DFT results

At the r2SCAN+U+rVV10 level, CrAg2TlCl8 (P2/m, monoclinic) shows a DOS-weighted average of E − E_VBM over occupied Cr 3d states of -3.03 eV, a 3p orbital population per Cl atom (occupied states) of 5.4 and a DOS-weighted average of E − E_VBM over occupied Cl 3p states of -2.98 eV.
According to r2SCAN+rVV10, SnPuCsTe3 (P21/m, monoclinic) has a DOS-weighted average of E − E_VBM over occupied Sn 5s states of -6.52 eV, a 5p orbital population per Sn atom (occupied states) of 2.2, a 5s orbital population per Te atom (occupied states) of 1.7, a DOS-weighted average of E − E_VBM over occupied Te 5s states of -10.70 eV, a 5p orbital population per Te atom (occupied states) of 4.5 and a DOS-weighted average of E − E_VBM over occupied Te 5p states of -2.09 eV.
According to r2SCAN+rVV10, AgTlRb2Cl6 (P21/c, monoclinic) has a DOS-weighted average of E − E_VBM over occupied Ag 4d states of -2.19 eV, a 3p orbital population per Cl atom (occupied states) of 5.5 and a DOS-weighted average of E − E_VBM over occupied Cl 3p states of -2.34 eV.
According to r2SCAN+rVV10, MnTl2GeTe4 (I-42m, tetragonal) has a DOS-weighted average of E − E_VBM over occupied Ge 4s states of -9.24 eV, a 4p orbital population per Ge atom (occupied states) of 2.5, a 5s orbital population per Te atom (occupied states) of 1.8, a DOS-weighted average of E − E_VBM over occupied Te 5s states of -10.76 eV, a 5p orbital population per Te atom (occupied states) of 4.4 and a DOS-weighted average of E − E_VBM over occupied Te 5p states of -2.18 eV.